DFT results

formula  space group  theory  result
Mg8Ir2Cu  C2/m, monoclinic  r²SCAN  absorption of a small sphere in water (400 to 700 nm) 17 μm²/μm³; absorption of a small sphere in water (700 to 1350 nm) 4.6 μm²/μm³
SrYMg2  P4/mmm, tetragonal  r²SCAN  reflectance (450 nm) 51 %; reflectance (550 nm) 47 %; reflectance (633 nm) 51 %; reflectance (650 nm) 52 %